We ran r²SCAN on triclinic AuAlPt2F12 (P-1) and found that its volume of the conventional unit cell (16 atoms) is 210.1 Å³.
We ran r²SCAN on rhombohedral Mg3N2 (R3m) and found that its unit cell volume (hexagonal axes) is 188.4 Å³ and its number of atoms in the cell is 15.
When Na3RuO5 (P3121) is calculated with r²SCAN, the unit-cell volume is 348.0 Å³ and the number of atoms in the cell is 27.
When monoclinic CdSn2GeO4 (Cm) is calculated with optB88-vdW, the unit cell volume (16 atoms) is 270.6 Å³.
We ran SevenNet-l3i5 (machine-learned potential) on CaMn2NAs (Cmcm) and found that its volume of the conventional unit cell (20 atoms) is 294.1 Å³.
We ran GGA-PBEsol on orthorhombic Ce3Pt4Ge2Si2 (Immm) and found that its conventional cell volume is 419.1 Å³ and its number of formula units Z is 2.
We ran r²SCAN on tetragonal TiN3 (P4/nmm) and found that its volume of the unit cell (Z = 2) is 99.28 Å³ and its volume per atom is 12.41 Å³.
We ran r²SCAN on ZrNiAl-type LaPdSn and found that its unit-cell volume is 216.5 Å³ and its number of formula units Z is 3.
We ran r²SCAN on tetragonal Sc2VPt9 (P4/mmm) and found that its unit cell volume is 184.9 Å³ and its number of formula units Z is 1.
We ran GGA-PBEsol on Y2InGaSe (Cm) and found that its unit cell volume is 231.7 Å³, its number of formula units Z is 2 and its volume per atom is 23.17 Å³.
We ran r²SCAN on monoclinic LiAg2SbSeS3 (Pc) and found that its cell volume is 387.0 Å³ and its number of atoms in the cell is 16.
We ran HSE06 on orthorhombic ordered In0.25Ga0.75P0.25Sb0.5As0.25 (Pmm2) and found that its unit cell volume is 212.2 Å³, its number of atoms in the cell is 8 and its volume per atom is 26.52 Å³.
We ran r2SCAN+D3(BJ) on monoclinic C8H24Ga2N2 (P2_1/c) and found that its cell volume V (Z = 2) is 635.0 Å³ and its volume per atom is 8.819 Å³.
When tetragonal Sr2InBi5 (I4/mmm) is calculated with r2SCAN+rVV10, the cell volume is 498.1 Å³ and the number of atoms in the cell is 16.
When Ir5RhCo10 (C222) is calculated with PET-OMat-S (machine-learned potential), the unit-cell volume is 388.9 Å³, the number of formula units Z is 2 and the volume per atom is 12.15 Å³.
When Rb (Fm-3m) is calculated with GGA-PBEsol, the unit-cell volume (4 atoms) is 346.8 Å³.